Simulation summary

1T-platinum disulfide / PET-MAD (a learned potential that was trained on r2SCAN), at its own relaxed structure and not DFT's / unit cell volume (Z = 1): 58.29 Å³